Simulation summary

At the LAK level, anti-CdI2-type Ag2O shows a conventional cell volume of 47.10 Å³, a number of formula units Z of 1 and a volume per atom of 15.70 Å³.
At the PET-OMat-S (machine-learned potential) level, rhombohedral TiSi4C5 (R3m, No. 160) shows a conventional cell volume (hexagonal axes, 30 atoms) of 331.6 Å³ and a volume per atom of 11.05 Å³.
According to DFT-LDA, orthorhombic Sr2IrPtCN (F222, No. 22) has a unit cell volume of 881.0 Å³ and a number of formula units Z of 8.
According to DFT-LDA, orthorhombic HgZn3SeTe3 (Pmm2, No. 25) has a unit cell volume of 218.5 Å³ and a number of formula units Z of 1.
At the DFT-LDA level, LaTaPO (P4/nmm) shows a unit cell volume of 142.5 Å³ and a number of atoms in the cell of 8.
At the PET-OMAD-S (machine-learned potential) level, tetragonal PdPtAgZn intermetallic (I4/mmm, No. 139) shows a unit-cell volume of 235.3 Å³, a number of atoms in the cell of 16 and a volume per atom of 14.71 Å³.
At the r²SCAN level, NaGdS2 (R-3m) shows a unit-cell volume (hexagonal axes, 12 atoms) of 278.2 Å³ and a volume per atom of 23.18 Å³.
At the PET-OMat-S (machine-learned potential) level, cubic NiMo2 intermetallic (Fm-3m, No. 225) shows a cell volume (Z = 4) of 189.2 Å³.